| crystal | space group | system | method | remark | transition level above valence band (0/-1) [eV] |
|---|---|---|---|---|---|
| hafnium zirconate | Pc | magnesium substitutional on hafnium (MgHf), atomically ordered alloy | r2SCAN | the host may rearrange around Mg_Hf(0) | 0.01 |